crystal, space group, theory, remark, result
BaLaFeTiO6, I-4, DFT-PBEsol, not the ground state, cell volume V 244.9 Å³; number of formula units Z 2
CsHgBr3, Pm-3m, DFT-r2SCAN, -, volume of the conventional unit cell 175.6 Å³; number of atoms in the cell 5; volume per atom 35.11 Å³